## Ba1 Ni3 Se4 (#7)
DFT (r2SCAN) results
volume of the conventional unit cell (80 atoms): 1705 Å³

## ordered Zr2Se0.25S0.75 (#44)
DFT (r2SCAN) results
volume of the conventional unit cell (24 atoms): 499.5 Å³
volume per atom: 20.81 Å³